First-principles data

AgAuZn14 in #38 | r2SCAN | real relative permittivity (n² − k²) at 633 nm -33 | Im(ε) at 633 nm 35
LaNi2GeP in #107 | r2SCAN | real relative permittivity (n² − k²) at 633 nm 1.2 | Im(ε) at 633 nm 15
WCrMnGa in F-43m | r2SCAN | real relative permittivity (n² − k²) at 633 nm 25 | Im(ε) at 633 nm 24
MoIr2 in #63 | r2SCAN | real relative permittivity (n² − k²) at 633 nm 11 | Im(ε) at 633 nm 39
LaAgZnAl2 in I-4m2 | r2SCAN | real relative permittivity (n² − k²) at 633 nm 3.0 | Im(ε) at 633 nm 18
Cu3Ag in C2/c | r2SCAN | real relative permittivity (n² − k²) at 633 nm -11 | Im(ε) at 633 nm 6.3
Sc4Ru3Ge in R-3m | r2SCAN | real relative permittivity (n² − k²) at 633 nm -0.81 | Im(ε) at 633 nm 14
ZrNiSb in Pnma | r2SCAN | real relative permittivity (n² − k²) at 633 nm 6.0 | Im(ε) at 633 nm 19
Sc6Ru5Al in #71 | r2SCAN | real relative permittivity (n² − k²) at 633 nm 1.5 | Im(ε) at 633 nm 14
SrIrSb in #62 | r2SCAN | real relative permittivity (n² − k²) at 633 nm -1.5 | Im(ε) at 633 nm 8.9
CaPd2As2 in #139 | r2SCAN | real relative permittivity (n² − k²) at 633 nm -0.66 | Im(ε) at 633 nm 14
LaMg2Al in #216 | r2SCAN | real relative permittivity (n² − k²) at 633 nm 14 | Im(ε) at 633 nm 34
SrMgPd2Al in #119 | r2SCAN | real relative permittivity (n² − k²) at 633 nm -14 | Im(ε) at 633 nm 8.9
La4Mg3Co in #123 | r2SCAN | real relative permittivity (n² − k²) at 633 nm -4.3 | Im(ε) at 633 nm 19
Y3MgIn2 in P4/mmm | r2SCAN | real relative permittivity (n² − k²) at 633 nm -5.1 | Im(ε) at 633 nm 24
AgGe2SiP4 in #42 | r2SCAN | real relative permittivity (n² − k²) at 633 nm 11 | Im(ε) at 633 nm 8.1